Q: What does r²SCAN give for URh3B in Pm-3m?
A: The magnetization is 0.33 T and the spin polarization of the density of states at the Fermi level is 94 %.

Q: What does r²SCAN give for HfFeIr4Zn2 in P4/mmm?
A: The magnetization is 0.43 T and the spin polarization of the density of states at the Fermi level is 51 %.

Task: estimate the r²SCAN result for rhombohedral Y₂Fe₁₇N₃ in R-3m.
Answer: magnetization 1.88 T and spin polarization of the density of states at the Fermi level 10 %
Experiment gives Y2Fe17N3 (phase not stated) a saturation magnetisation of 1.47 T.

Q: What does r2SCAN+U give for NpPuO₆Br₂ in C2/m?
A: The magnetization is 0.009 T and the spin polarization of the density of states at the Fermi level is 62 %.

Task: estimate the r2SCAN+rVV10 result for C₁₄H₁₆MnN₂O₆ in P2₁/c.
Answer: magnetization 0.16 T

Q: What does r²SCAN give for YMgSn in P-62m?
A: The magnetization is 0.13 T and the spin polarization of the density of states at the Fermi level is -8 %.

Q: What does r2SCAN+rVV10 give for the rubidium neptunium tin telluride RbNpSnTe₃ in P2₁/m?
A: The magnetization is 0.20 T.

Task: estimate the r²SCAN result for intermetallic Fe₂AuAl in I4/mmm.
Answer: magnetization 1.14 T and spin polarization of the density of states at the Fermi level -12 %

Task: estimate the r²SCAN result for intermetallic Ti₂Pd₂Sn in R-3m.
Answer: magnetization 0.30 T and spin polarization of the density of states at the Fermi level 70 %

Q: What does r²SCAN give for intermetallic BaSr₈In₂ in C2/m?
A: The magnetization is 0.013 T and the spin polarization of the density of states at the Fermi level is 16 %.

Task: estimate the r2SCAN+U result for Ni2Mo3O8 in P63mc.
Answer: magnetization 0.33 T

Task: estimate the r²SCAN result for intermetallic Ba₄Sr₃Zn in P4/mmm.
Answer: magnetization 0.009 T and spin polarization of the density of states at the Fermi level -1 %

Q: What does r2SCAN+U+rVV10 give for the magnesium vanadium oxide MgV₈O₂₀ in Pm?
A: The magnetization is 0.066 T and the spin polarization of the density of states at the Fermi level is 88 %.

Q: What does r²SCAN give for Fe12NiGe3 in Pm-3m?
A: The magnetization is 1.91 T and the spin polarization of the density of states at the Fermi level is -46 %.

Q: What does r²SCAN give for intermetallic YSc₅Al₄ in P4/mmm?
A: The magnetization is 0.040 T and the spin polarization of the density of states at the Fermi level is 25 %.

Task: estimate the r²SCAN result for intermetallic Sc₄CuZn in P4/mmm.
Answer: magnetization 0.22 T and spin polarization of the density of states at the Fermi level 25 %